{"formula": "NaC4N3", "sg": "P-1, #2", "xc": "DFT-r2SCAN", "V_zz at the Na nucleus [×10²¹ V/m²]": 0.60, "(V_xx − V_yy)/V_zz at the Na site": 0.93, "Na quadrupolar coupling constant C_Q (absolute value) [MHz]": 1.50, "highest pure quadrupole resonance frequency of sodium [MHz]": 0.851}
{"formula": "Ba4NpSe6", "sg": "R-3c, #167", "xc": "r2SCAN+rVV10", "V_zz at the Se nucleus [×10²¹ V/m²]": 2.11, "(V_xx − V_yy)/V_zz at the Se site": 0.77}
{"formula": "Sc5Al2Bi2", "sg": "Cmce, #64", "xc": "DFT-r2SCAN", "V_zz at the Al nucleus [×10²¹ V/m²]": 1.05, "(V_xx − V_yy)/V_zz at the Al site": 0.44, "Al quadrupolar coupling constant C_Q (absolute value) [MHz]": 3.73, "highest pure quadrupole resonance frequency of aluminum [MHz]": 1.08, "V_zz at the Bi nucleus [×10²¹ V/m²]": 4.98, "(V_xx − V_yy)/V_zz at the Bi site": 0.00}
{"formula": "TiRuPtGa", "sg": "I-4m2, #119", "xc": "DFT-r2SCAN", "V_zz at the Ti nucleus [×10²¹ V/m²]": -0.90, "(V_xx − V_yy)/V_zz at the Ti site": 0.00, "Ti quadrupolar coupling constant C_Q (absolute value) [MHz]": 5.35, "highest pure quadrupole resonance frequency of titanium [MHz]": 1.15, "V_zz at the Ru nucleus [×10²¹ V/m²]": 4.73, "(V_xx − V_yy)/V_zz at the Ru site": 0.00}
{"formula": "Sc3NiRh2Sn3", "sg": "P-62m", "xc": "DFT-r2SCAN", "V_zz at the Sc nucleus [×10²¹ V/m²]": 2.44, "(V_xx − V_yy)/V_zz at the Sc site": 0.29, "Sc quadrupolar coupling constant C_Q (absolute value) [MHz]": 13.0, "highest pure quadrupole resonance frequency of scandium [MHz]": 2.76, "V_zz at the Ni nucleus [×10²¹ V/m²]": 5.01, "(V_xx − V_yy)/V_zz at the Ni site": 0.00}
{"formula": "K3MoO3(PO4)", "sg": "C2/m, #12", "xc": "DFT-r2SCAN", "V_zz at the Mo nucleus [×10²¹ V/m²]": 10.0, "(V_xx − V_yy)/V_zz at the Mo site": 0.88, "Mo quadrupolar coupling constant C_Q (absolute value) [MHz]": 5.34, "highest pure quadrupole resonance frequency of molybdenum [MHz]": 1.44, "V_zz at the P nucleus [×10²¹ V/m²]": 2.86, "(V_xx − V_yy)/V_zz at the P site": 0.93}
{"formula": "CsCdRhBr6", "sg": "P312, #149", "xc": "r2SCAN+rVV10", "V_zz at the Rh nucleus [×10²¹ V/m²]": 0.96, "(V_xx − V_yy)/V_zz at the Rh site": 0.00, "V_zz at the Br nucleus [×10²¹ V/m²]": 34.9, "(V_xx − V_yy)/V_zz at the Br site": 0.73, "Br quadrupolar coupling constant C_Q (absolute value) [MHz]": 261, "highest pure quadrupole resonance frequency of bromine [MHz]": 141}
{"formula": "La8P3Te4S", "sg": "R-3m, #166", "xc": "r2SCAN+rVV10", "V_zz at the P nucleus [×10²¹ V/m²]": -0.34, "(V_xx − V_yy)/V_zz at the P site": 0.94, "V_zz at the S nucleus [×10²¹ V/m²]": 0.20, "(V_xx − V_yy)/V_zz at the S site": 0.00, "S quadrupolar coupling constant C_Q (absolute value) [MHz]": 0.339, "highest pure quadrupole resonance frequency of sulfur [MHz]": 0.169}
{"formula": "Y2AlB2", "sg": "Cmmm", "xc": "DFT-r2SCAN", "V_zz at the B nucleus [×10²¹ V/m²]": 0.90, "(V_xx − V_yy)/V_zz at the B site": 0.46, "B quadrupolar coupling constant C_Q (absolute value) [MHz]": 0.887, "highest pure quadrupole resonance frequency of boron [MHz]": 0.459}
{"formula": "Fr3NbF7", "sg": "Cm", "xc": "DFT-r2SCAN", "V_zz at the Nb nucleus [×10²¹ V/m²]": -18.1, "(V_xx − V_yy)/V_zz at the Nb site": 0.05, "Nb quadrupolar coupling constant C_Q (absolute value) [MHz]": 140, "highest pure quadrupole resonance frequency of niobium [MHz]": 23.3}
{"formula": "Rb4Ac3PuO8", "sg": "R-3m, #166", "xc": "r2SCAN+U", "V_zz at the Ac nucleus [×10²¹ V/m²]": 48.6, "(V_xx − V_yy)/V_zz at the Ac site": 0.27}
{"formula": "CsV2OS2", "sg": "P4/mmm, #123", "xc": "DFT-r2SCAN", "V_zz at the Cs nucleus [×10²¹ V/m²]": -6.51, "(V_xx − V_yy)/V_zz at the Cs site": 0.00, "Cs quadrupolar coupling constant C_Q (absolute value) [MHz]": 0.540, "highest pure quadrupole resonance frequency of cesium [MHz]": 0.116, "V_zz at the V nucleus [×10²¹ V/m²]": 6.83, "(V_xx − V_yy)/V_zz at the V site": 0.29}
{"formula": "YInF6", "sg": "Fm-3m", "xc": "DFT-r2SCAN", "V_zz at the Y nucleus [×10²¹ V/m²]": 0.00, "V_zz at the In nucleus [×10²¹ V/m²]": 0.00, "V_zz at the F nucleus [×10²¹ V/m²]": 8.89, "(V_xx − V_yy)/V_zz at the F site": 0.00}
{"formula": "cubic antiperovskite Ca3PN", "xc": "DFT-r2SCAN", "V_zz at the Ca nucleus [×10²¹ V/m²]": -11.2, "(V_xx − V_yy)/V_zz at the Ca site": 0.00, "Ca quadrupolar coupling constant C_Q (absolute value) [MHz]": 11.0, "highest pure quadrupole resonance frequency of calcium [MHz]": 2.37, "V_zz at the P nucleus [×10²¹ V/m²]": 0.00, "V_zz at the N nucleus [×10²¹ V/m²]": 0.00}
{"formula": "Rb3K4O2I3", "sg": "Immm, #71", "xc": "r2SCAN+rVV10", "V_zz at the O nucleus [×10²¹ V/m²]": -0.97, "(V_xx − V_yy)/V_zz at the O site": 0.22, "O quadrupolar coupling constant C_Q (absolute value) [MHz]": 0.600, "highest pure quadrupole resonance frequency of oxygen [MHz]": 0.178}
{"formula": "CaAl4S7", "sg": "Pmn21, #31", "xc": "DFT-r2SCAN", "V_zz at the Ca nucleus [×10²¹ V/m²]": -1.72, "(V_xx − V_yy)/V_zz at the Ca site": 0.70, "Ca quadrupolar coupling constant C_Q (absolute value) [MHz]": 1.70, "highest pure quadrupole resonance frequency of calcium [MHz]": 0.345}